First-principles data

We ran DFT-HSE06 on oxygen on the nitrogen site in N3ScW (R3c) and found that its donor level (1+/0) above Ev is 2.44 eV and its donor level (1+/0) below Ec is 0.00 eV.
We ran r2SCAN+rVV10 on CaGa6Se10 (C2) and found that its ΔEf is -0.88 eV/atom.